cubic SrF$_{2}$(111)/trigonal SnS$_{2}$(0001) heterointerface by r2SCAN+rVV10 with HSE06 band edges => valence-band edge of the film above that of the substrate -1.96 eV, conduction-band edge of the film above that of the substrate 4.83 eV
hexagonal MoS$_{2}$(0001)/orthorhombic BaCu$_{2}$Se$_{2}$(100) heterointerface by r2SCAN+rVV10 with HSE06 band edges => valence-band edge of the film above that of the substrate -0.31 eV, conduction-band edge of the film above that of the substrate -0.55 eV
trigonal BaSb$_{2}$O$_{6}$(10$\bar{1}$2)/cubic NaCl(100) heterointerface by r2SCAN+rVV10 with HSE06 band edges => valence-band edge of the film above that of the substrate -0.423 eV, conduction-band edge of the film above that of the substrate -2.24 eV
cubic CrN(100)/perovskite CaSnO$_{3}$(010) heterointerface by r2SCAN+rVV10 with HSE06 band edges => valence-band edge of the film above that of the substrate 2.75 eV, conduction-band edge of the film above that of the substrate 0.16 eV
trigonal SnS$_{2}$(0001)/trigonal Tm$_{2}$O$_{2}$S(0001) heterointerface, coincidence cell 2 by r2SCAN+rVV10 with HSE06 band edges (remark: 4f levels left out) => valence-band edge of the film above that of the substrate -1.47 eV, conduction-band edge of the film above that of the substrate -3.32 eV
zinc-blende ZnTe(100)/tetragonal InGaAs$_{2}$(001) [zincblende (100)] heterointerface, coincidence cell 4 by r2SCAN+rVV10 with dielectric-dependent hybrid r2SCAN band edges (remark: not checked against measurements) => valence-band edge of the film above that of the substrate -0.05 eV, conduction-band edge of the film above that of the substrate 1.66 eV
Fddd RuGa2(010) on P63mc CdSe(10-10) by r2SCAN+rVV10 with HSE06 band edges => valence-band edge of the film above that of the substrate 1.47 eV, conduction-band edge of the film above that of the substrate 0.603 eV
I-42d CuGaS2(110) on Ama2 Sr2SnS4(100) by r2SCAN+rVV10 with HSE06 band edges => valence-band edge of the film above that of the substrate 1.44 eV, conduction-band edge of the film above that of the substrate 0.0397 eV